DFT results

Formula  Space group  Theory  Remark  Energy relative to the composition-weighted average of Ge<sub>2</sub>Sb<sub>2</sub>Se<sub>2</sub>Te<sub>3</sub> and Sn<sub>2</sub>Sb<sub>2</sub>Se<sub>2</sub>Te<sub>3</sub> in their Cm forms [meV atom⁻¹]
SnGeSb<sub>2</sub>Se<sub>2</sub>Te<sub>3</sub>  Cm, no. 8  SevenNet-0 (machine-learned potential)  doubtful: the cell and its end members may not have kept one structure  -7.653